Computed values

rhombohedral Mg$_{2}$Pb$_{2}$S$_{3}$Se (#160) by SOGGA → unit-cell volume (hexagonal axes) 676.1 Å³, number of formula units Z 3
GaCoSb₂ (Cmce, No. 64) by r²SCAN+rVV10 → unit-cell volume 628.5 Å³, number of atoms in the cell 32
Mg2Pd4Cu2B (I4/mmm) by r2SCAN → unit-cell volume (Z = 2) 248.0 Å³
trigonal Fr$_{2}$ZnCdI$_{6}$ (#164) by r²SCAN+SOC → unit-cell volume 429.4 Å³, number of formula units Z 1, volume per atom 42.94 Å³
tetragonal Na$_{4}$Fe$_{2}$SiAs$_{4}$ (#121) by r2SCAN → unit-cell volume (22 atoms) 464.9 Å³, volume per atom 21.13 Å³
tetragonal Pt$_{5}$InGe (#123) by HSE06 → unit-cell volume 113.8 Å³, number of formula units Z 1
ScRh3B (P4/m) by r2SCAN → unit-cell volume (75 atoms) 1036 Å³
Zr3GeO8 (P2/m) by PBEsol → unit-cell volume 143.2 Å³, number of formula units Z 1
Rh7B3 (P63mc) by r2SCAN → unit-cell volume 231.8 Å³, number of atoms in the cell 20
tetragonal AcSBr (#129) by r²SCAN+SOC → unit-cell volume (Z = 2) 192.6 Å³
hexagonal Ag$_{2}$PbSnO$_{4}$ (#187) by MACE-MPA-0 (machine-learned potential) → unit-cell volume (8 atoms) 140.3 Å³
triclinic Mo$_{8}$CrW (#2) by HSEsol → unit-cell volume (Z = 1) 148.0 Å³
monoclinic K$_{2}$Rh$_{3}$Te$_{6}$ (#12) by r²SCAN+rVV10 → unit-cell volume (22 atoms) 653.4 Å³, volume per atom 29.70 Å³
rhombohedral Pm$_{2}$Ac$_{2}$AsS$_{2}$F$_{2}$ (#166) by r²SCAN+rVV10 → unit-cell volume (hexagonal axes) 632.9 Å³, number of formula units Z 3
rhombohedral Ra$_{2}$BiTaO$_{6}$ (#148) by r2SCAN → unit-cell volume (hexagonal axes, Z = 3) 489.6 Å³
tetragonal Zr$_{3}$Si (#86) by r2SCAN → unit-cell volume 661.8 Å³, number of atoms in the cell 32